Calculated properties

HfGeN2 in R3m, no. 160
functional: PBEsol
lowest optical phonon at the zone centre (negative if imaginary): 129.5 cm⁻¹